Computed values

Calculations on La3RuTl in P63/m with r²SCAN yield a Tl 6s electron count per atom (filled states) of 1.4, an EF-referenced center of mass of the occupied Tl 6s partial DOS of -6.33 eV, a Tl 6p electron count per atom (filled states) of 2.2 and an EF-referenced center of mass of the occupied Tl 6p partial DOS of -1.00 eV. With r2SCAN+U, we obtain for BaMn(SO4)2 in C2/m, No. 12 an O 2p electron count per atom (filled states) of 5.0 and a centroid of the occupied O 2p PDOS (E_VBM = 0) of -3.94 eV. Calculations on Na2Zr4(AsO4)3(PO4)3 in R32, No. 155 with r²SCAN yield a P 3p electron count per atom (filled states) of 1.0, a centroid of the occupied P 3p PDOS (E_VBM = 0) of -5.00 eV, an O 2p electron count per atom (filled states) of 5.0 and a centroid of the occupied O 2p PDOS (E_VBM = 0) of -2.48 eV. With r2SCAN+rVV10, we obtain for NpGe2F8 in C2/m a Np 6d electron count per atom (filled states) of 1.1, a centroid of the occupied Np 6d PDOS (E_VBM = 0) of -5.12 eV, a Np 5f electron count per atom (filled states) of 3.7, a centroid of the occupied Np 5f PDOS (E_VBM = 0) of -0.81 eV, a Ge 4s electron count per atom (filled states) of 1.6 and a centroid of the occupied Ge 4s PDOS (E_VBM = 0) of -4.10 eV. Calculations on C8H14Cl4CuN4S2 in P-1, No. 2 with r2SCAN+rVV10 yield a Cu 3d electron count per atom (filled states) of 9.3, a centroid of the occupied Cu 3d PDOS (E_VBM = 0) of -2.33 eV, a C 2p electron count per atom (filled states) of 2.7, a centroid of the occupied C 2p PDOS (E_VBM = 0) of -5.37 eV, a N 2p electron count per atom (filled states) of 3.8 and a centroid of the occupied N 2p PDOS (E_VBM = 0) of -6.58 eV. Calculations on C11H10N2O4 in P-1, No. 2 with r2SCAN+rVV10 yield a C 2p electron count per atom (filled states) of 2.6, a centroid of the occupied C 2p PDOS (E_VBM = 0) of -5.08 eV, a H 1s electron count per atom (filled states) of 0.6, a centroid of the occupied H 1s PDOS (E_VBM = 0) of -6.63 eV, an O 2p electron count per atom (filled states) of 4.6 and a centroid of the occupied O 2p PDOS (E_VBM = 0) of -3.85 eV. Calculations on Zr6Au5In in Immm with r²SCAN yield a Zr 4d electron count per atom (filled states) of 3.1, an EF-referenced center of mass of the occupied Zr 4d partial DOS of -2.02 eV, an Au 5d electron count per atom (filled states) of 9.5, an EF-referenced center of mass of the occupied Au 5d partial DOS of -5.10 eV, an In 5s electron count per atom (filled states) of 1.2 and an EF-referenced center of mass of the occupied In 5s partial DOS of -6.21 eV. Calculations on PdAu8Zn2 in C2/m, No. 12 with r²SCAN yield a Pd 4d electron count per atom (filled states) of 9.5, an EF-referenced center of mass of the occupied Pd 4d partial DOS of -2.23 eV, an Au 5d electron count per atom (filled states) of 9.8, an EF-referenced center of mass of the occupied Au 5d partial DOS of -4.57 eV, a Zn 3d electron count per atom (filled states) of 10 and an EF-referenced center of mass of the occupied Zn 3d partial DOS of -7.80 eV. Calculations on CsKIn2I8 in R-3 with r2SCAN+rVV10 yield a Cs 5p electron count per atom (filled states) of 6.0, a centroid of the occupied Cs 5p PDOS (E_VBM = 0) of -7.30 eV, a K 3p electron count per atom (filled states) of 6.0, a centroid of the occupied K 3p PDOS (E_VBM = 0) of -12.74 eV, an In 5s electron count per atom (filled states) of 1.0 and a centroid of the occupied In 5s PDOS (E_VBM = 0) of -5.53 eV. Calculations on C17H13BF4N2O3 in P-1, No. 2 with r2SCAN+rVV10 yield an O 2p electron count per atom (filled states) of 4.4, a centroid of the occupied O 2p PDOS (E_VBM = 0) of -3.85 eV, a N 2p electron count per atom (filled states) of 3.1, a centroid of the occupied N 2p PDOS (E_VBM = 0) of -5.33 eV, a F 2p electron count per atom (filled states) of 5.6 and a centroid of the occupied F 2p PDOS (E_VBM = 0) of -3.86 eV. With r²SCAN, we obtain for NiZnGa in Pmmm a Ni 3d electron count per atom (filled states) of 9.0, an EF-referenced center of mass of the occupied Ni 3d partial DOS of -2.40 eV, a Zn 3d electron count per atom (filled states) of 10, an EF-referenced center of mass of the occupied Zn 3d partial DOS of -7.53 eV, a Ga 4s electron count per atom (filled states) of 1.2 and an EF-referenced center of mass of the occupied Ga 4s partial DOS of -7.22 eV. Calculations on Sr5AgIn4 in P4/mmm, No. 123 with r²SCAN yield an Ag 4d electron count per atom (filled states) of 9.9, an EF-referenced center of mass of the occupied Ag 4d partial DOS of -4.72 eV, an In 5s electron count per atom (filled states) of 1.6, an EF-referenced center of mass of the occupied In 5s partial DOS of -5.16 eV, an In 5p electron count per atom (filled states) of 2.7 and an EF-referenced center of mass of the occupied In 5p partial DOS of -1.21 eV.